Computed values

r2SCAN+rVV10 predicts that Ti3Ge (110) on top of CdTe (110) (remark: this method failed a lab check: work of separation) has a work of separation (WoS) of 1.37 J m⁻².